Calculated properties

F5 V1 Zn1 [P2$_{1}$/c] by r²SCAN+SOC -> V orbital magnetic moment (spin quantization axis along b) -0.039 μ_B
Ni1 Ru4 V3 [I4/mmm] by r²SCAN+SOC -> orbital moment per Ni atom (M ∥ c) 0.051 μ_B, orbital moment per Ru atom (M ∥ c) 0.004 μ_B, orbital contribution to the Ni magnetic moment with spins oriented along the a axis 0.051 μ_B, orbital contribution to the Ru magnetic moment with spins oriented along the a axis 0.005 μ_B
Cu1 Ni1 Pd1 Pt1 [I$\bar{4}$m2] by r²SCAN+SOC -> orbital moment per Ni atom (M ∥ c) 0.076 μ_B, orbital moment per Pt atom (M ∥ c) 0.090 μ_B, orbital moment per Cu atom (M ∥ c) -0.003 μ_B
Co1 Ni3 Rh2 [C2/m] by r²SCAN+SOC -> m$_{orb}$(Co) for M ∥ [401] 0.098 μ_B
Al1 Cr1 Fe1 Ti1 [F$\bar{4}$3m] by r²SCAN+SOC -> orbital contribution to the Ti magnetic moment with spins oriented along the a axis -0.005 μ_B, orbital contribution to the Cr magnetic moment with spins oriented along the a axis -0.007 μ_B
Al1 Fe1 W1 [I4mm] by r²SCAN+SOC -> m$_{orb}$(Fe) for M ∥ [1 $\bar{1}$ 0] 0.075 μ_B, orbital moment per W atom (M ∥ c) -0.003 μ_B, orbital moment per Fe atom (M ∥ c) 0.068 μ_B
Co4 Ti1 Zr1 [F$\bar{4}$3m] by r²SCAN+SOC -> orbital contribution to the Zr magnetic moment with spins oriented along the a axis -0.014 μ_B, orbital contribution to the Ti magnetic moment with spins oriented along the a axis -0.030 μ_B, orbital contribution to the Co magnetic moment with spins oriented along the a axis 0.074 μ_B
Ni6PdAl [P4/mmm] by r²SCAN+SOC -> orbital contribution to the Pd magnetic moment with spins oriented along the a axis 0.030 μ_B
MnAsTe4 [P2/m] by r²SCAN+SOC -> Mn orbital magnetic moment (spin quantization axis along b) 0.064 μ_B
B4 Cr1 Mo3 [Imm2] by r²SCAN+SOC -> orbital moment per Cr atom (M ∥ c) -0.007 μ_B
Fe1 Ni2 W1 [I4/mmm] by r²SCAN+SOC -> orbital moment per Fe atom (M ∥ c) 0.094 μ_B, orbital moment per Ni atom (M ∥ c) 0.011 μ_B, orbital contribution to the Fe magnetic moment with spins oriented along the a axis 0.039 μ_B
VCo2Ni [P4/mmm] by r²SCAN+SOC -> orbital moment per V atom (M ∥ c) -0.009 μ_B, orbital moment per Co atom (M ∥ c) 0.040 μ_B, orbital moment per Ni atom (M ∥ c) 0.003 μ_B, orbital contribution to the V magnetic moment with spins oriented along the a axis -0.015 μ_B, orbital contribution to the Co magnetic moment with spins oriented along the a axis 0.043 μ_B, orbital contribution to the Ni magnetic moment with spins oriented along the a axis 0.001 μ_B
B2 Cr1 F8 [C2/c] by r²SCAN+SOC -> m$_{L}$(Cr) with the spin axis along [−0.86 0 1] -0.038 μ_B, m$_{L}$(Cr) with the spin axis along [1 0 0.96] -0.013 μ_B
Ir1 Mn2 V1 [Fm$\bar{3}$m] by r²SCAN+SOC -> orbital contribution to the V magnetic moment with spins oriented along the a axis -0.003 μ_B, orbital contribution to the Mn magnetic moment with spins oriented along the a axis 0.046 μ_B, orbital contribution to the Ir magnetic moment with spins oriented along the a axis -0.051 μ_B
Ba1 Cr1 O6 Sb1 [P312] by r²SCAN+SOC -> m$_{L}$(Cr) with the spin axis along [0.05 0 1] -0.005 μ_B, m$_{L}$(Cr) with the spin axis along [1 0 −0.04] -0.022 μ_B
N1 Ni8 [Fm$\bar{3}$m] by r²SCAN+SOC -> orbital contribution to the N magnetic moment with spins oriented along the a axis 0.002 μ_B